First-principles data

r2SCAN meta-GGA gives tetragonal Ti2CoCu in P4/mmm, no. 123 a permittivity at 633 nm (ε1) of 4.9 and a permittivity at 633 nm (ε2) of 13.